r2SCAN predicts that PdPb3P4 [I-42m] has a density of 6.628 g/cm³, a mean distance to the nearest neighbour of 2.462 Å, a lattice constant a of 5.970 Å, a lattice constant c of 11.98 Å and a mean distance from the Pb site to its 4 nearest neighbours of 2.686 Å.

HSE06 gives K6AgBr5 [C2/m] a theoretical band gap of 3.32 eV.

r2SCAN+U gives Ni2V8O15 [C2/c] a states at the Fermi level per eV per atom of its element (Ni 3d) of 0.024, a states at the Fermi level per eV per atom of its element (V 3d) of 0.32 and a states at the Fermi level per eV per atom of its element (O 2p) of 0.046.

r2SCAN predicts that GdP5 [P2_1/m] has a bulk modulus of 67 GPa.

r2SCAN+rVV10 predicts that Pb2CdO2F2 [C2/m] has a formation energy of -1.82 eV per atom.

r2SCAN gives MgZn3Ga [P2_1/m] a mean Bader charge (Mg) of 1.54 e, a mean Bader charge (Zn) of -0.37 e and a mean Bader charge (Ga) of -0.43 e.

r2SCAN predicts that Cu3Mo2O8(OH)2 [P-1] has a rms displacement at 298 K (Cu, a) of 0.101 Å, a rms displacement at 298 K (Cu, b) of 0.095 Å, a rms displacement at 298 K (Cu, c) of 0.096 Å, a rms displacement at 298 K (Mo, a) of 0.087 Å, a rms displacement at 298 K (Mo, b) of 0.091 Å and a rms displacement at 298 K (Mo, c) of 0.085 Å.

r2SCAN+rVV10 gives In7AlP8 [F-43m] a shear modulus of 35.4 GPa, a Young's modulus of 91.5 GPa, a Poisson ratio of 0.29, a density of 4.52 g/cm³, a hydrostatic bulk modulus of 73.0 GPa and a universal anisotropy index of 0.67.

r2SCAN+rVV10 gives glassy Si0.582N0.418:H (21 at.% H, ρ = 2.543 g/cm³) (remark: a learned potential made the glass) a harmonic heat capacity (500 K) of 1.04 J/(g K) and a harmonic heat capacity (600 K) of 1.12 J/(g K).

r2SCAN predicts that YZnAl2 [Cmcm] has a plasma frequency of 3.09 eV, a rms Fermi velocity of 4.56 ×10⁵ m/s, a resistivity times mean free path of 25.2 ×10⁻¹⁶ Ω m², a lowest plasma frequency of 2.51 eV, a highest plasma frequency of 3.38 eV and a resistivity times mean free path along best axis of 21.3 ×10⁻¹⁶ Ω m².

r2SCAN shifted to the HSE06 gap gives Bi3TaO7 [P-1] a refractive index at long wavelengths of 2.34, an electronic permittivity of 5.47, a refractive index at 589 nm of 2.43, a birefringence at long wavelengths of 0.025, a birefringence at 589 nm of 0.034 and a Abbe number of 19.

r2SCAN gives the (110) facet of Mn4FeNi5 [P4/mmm] (7.7 Å film) a density of states within about 0.2 eV of the Fermi level of 0.584 states/eV per atom, a spin polarisation near the Fermi level of -40.11 % and a largest spin moment on one atom of 4.111 μB.

PBEsol predicts that BaCuSn3 [I4mm] (+0.5% biaxial strain in the (100) plane) has a lowest optical phonon at the zone centre (negative if imaginary) of 65.56 cm⁻¹.

r2SCAN+rVV10 gives K2S [P63/mmc] a bulk modulus of 24 GPa.

r2SCAN+rVV10 gives the (11-20) facet of Te3S [P3_121] a surface energy of 0.26 J/m².

HSE06 gives AgCrGeSe3 [Cmcm] an electronic permittivity of 12.0, a refractive index of 3.47, a birefringence of 0.355, a reflectance below the gap of 0.305 and an electronic polarisability of 24.7 Å³ per formula unit.

r2SCAN+rVV10 gives La8GeBi3Te4 [R-3m] a states at the Fermi level of 0.44 per eV per atom.

r2SCAN predicts that Sr2Ag3In4Ge [P-4m2] has a permittivity at 633 nm (ε1) of -9.7 and a permittivity at 633 nm (ε2) of 14.

r2SCAN predicts that Ti6Fe5Cu [Immm] has a nearest neighbours (Ti–Fe) of 2.57 Å and a nearest neighbours (Ti–Cu) of 2.63 Å.

HSE06 predicts that Zn4SSe2Te [Amm2] has a theoretical widest gap near the Fermi level of 1.568 eV and a theoretical gap between filled and empty levels of 1.568 eV.

r2SCAN+rVV10 gives C4H3NO3 [P21/c] an elastic constant (C46) of 5.1 GPa.

r2SCAN+rVV10 gives La2(C3H2O6)3·6H2O [R32] a mean phonon frequency (La) of 141 cm-1, a mean phonon frequency (H) of 1664 cm-1, a mean phonon frequency (C) of 961 cm-1 and a mean phonon frequency (O) of 478 cm-1.

r2SCAN predicts that IrZn4Ga [C2/c] has a wavelength (dip in reflectance) of 450 nm and a reflectance (dip in reflectance) of 52 %.

r2SCAN gives breathing pyrochlore CuInCr4Se8 an other spins edge below the valence band top of 0.06 eV and an other spins edge above the conduction band bottom of 0.47 eV.

r2SCAN gives rock-salt AgCl [Fm-3m] a mean longitudinal polar phonon of 22 meV.

AM05 gives Mg2PtZn3 [R-3m] a formation energy of -0.43 eV per atom.

MACE-MPA-0 (machine-learned potential) predicts that Sr8Pt2PdAu [P-1] has a transverse speed of sound in a polycrystal of 1.276 km/s and an elastic Debye temperature of 123.0 K.

In the lab, GdIr2 (Fd-3m) shows a saturation moment per atom of 2.28 μB (cubic Laves). r2SCAN predicts that GdIr2 [Fd-3m] has a magnetic moment of 2.35 μB per atom.

PBEsol predicts that NaCoRhF6 [P312] (on the lattice of AgCoRhF6) has a largest spin moment on one atom of 2.613 μB and a median energy of the optical transitions of 6.820 eV.

r2SCAN gives MgAu2 [Cmcm] an absorption of a small sphere in water (400 to 700 nm) of 23 μm²/μm³ and an absorption of a small sphere in water (700 to 1350 nm) of 2.6 μm²/μm³.

r2SCAN predicts that InAl5As4P2 [P3m1] (at 6 GPa) has a median energy of the optical transitions of 5.104 eV.

r2SCAN+rVV10 gives C14H16N6NiO4S2 [P-1] a hole mass (at 4° from a) of 12 m_e.